First-principles data

| formula | functional | remark | result |
|---|---|---|---|
| P6/mmm tantalum diboride (10-11)/Imma nickel ferrite (100) [spinel (110)] interface | r2SCAN+rVV10 | this method failed a lab check: work of separation | work of separation 1.64 J/m² |
| aluminum(111) on zinc oxide (10−10) | r2SCAN+rVV10 | this method failed its lab check | work of separation 1.58 J/m²; work of adhesion (at most twice the metal's surface energy) 1.58 J/m²; contact angle 58 degrees |
| P21/m Ta2Se3(10-1) on P-6m2 TaN(11-20), fit 3 | r2SCAN+rVV10 | - | work of separation 1.37 J/m²; shortest distance across 2.63 Å; contact potential -0.146 eV |
| P6/mmm tantalum diboride (10-11)/F-43m zinc sulfide (110) interface | r2SCAN+rVV10 | this method failed a lab check: work of separation | work of separation 0.903 J/m² |
| Fm-3m ceria(110)/Cmce phosphorus(010) interface | r2SCAN+rVV10 | - | work of separation 0.48 J/m²; shortest distance across 3.12 Å; interface dipole -0.35 eV |
| Pm-3m ScPt(110) on Fd-3m MgAl2O4(110) | r2SCAN+rVV10 | this method failed a lab check: work of separation | work of separation 1.80 J/m² |
| Pnnm ruthenium diantimonide (101)/Fm-3m lead sulfide (100) interface | r2SCAN+rVV10 | - | work of separation 0.84 J/m²; shortest distance across 2.46 Å; interface dipole 0.76 eV |
| Pm-3m KZnF3(110) on R-3m RbLuS2(10-14) | r2SCAN+rVV10 | - | work of separation 0.671 J/m²; shortest distance across 2.16 Å; interface dipole -0.125 eV |
| Pnma SrCaGe(100)/Fm-3m strontium telluride (100) interface | r2SCAN+rVV10 | - | work of separation 0.721 J/m²; shortest distance across 3.13 Å; interface dipole -0.438 eV |
| Pnma GeSe(100) on P63/mmc MoSe2(0001) | r2SCAN+rVV10 | - | work of separation 0.417 J/m²; shortest distance across 3.41 Å; interface dipole -0.0283 eV |
| I4/mcm pentatungsten trisilicide (110)/P6<sub>3</sub>mc cadmium selenide (11-20) interface | r2SCAN+rVV10 | this method failed a lab check: work of separation | work of separation 1.76 J/m² |
| R-3c aluminum fluoride (10-14)/Pnma phosphorus pentoxide (100) interface | r2SCAN+rVV10 | - | work of separation 0.872 J/m²; shortest distance across 1.92 Å; interface dipole 1.70 eV |
| Fm-3m copper(100)/I4/mmm Na<sub>2</sub>HgO<sub>2</sub>(001) interface | r2SCAN+rVV10 | this method failed a lab check: work of separation | work of separation 0.469 J/m² |
| Fm-3m Ir(111) on Pm-3m ZrRu(110), fit 4 | r2SCAN+rVV10 | - | work of separation 5.04 J/m²; shortest distance across 2.48 Å; contact potential 1.32 eV |
| P6<sub>3</sub>/mmc ruthenium(10-10)/I-42d magnesium silicon arsenide (110) interface | r2SCAN+rVV10 | this method failed a lab check: work of separation | work of separation 2.98 J/m² |
| P6<sub>3</sub>/mmc dysprosium(0001)/Im-3m molybdenum(110) interface | r2SCAN+rVV10 | - | work of separation 3.56 J/m²; shortest distance across 2.77 Å; contact potential -1.32 eV |